r²SCAN+rVV10 gives Am₃N₂ [P3̄m1] an E_hull of 0.0 meV per atom, a cohesive energy of 4.65 eV/atom, a D(E_F) of 0.69 per eV per atom, an unrenormalized Sommerfeld coefficient γ_0 of 8.10 mJ/(mol K²), a ρ of 12.97 g/cm^3 and an energy of formation including the spin-orbit interaction of -1.216 eV/atom.